Formula  Space group  Method  Remark  Migration barrier for O by vacancies in all three directions, by HSE06 [eV]
La2NiO4  Cmce  a search for hops corrected in HSE06 (with a learned potential, which alone relaxed some or all structures)  here with no correction for the supercell's size  0.86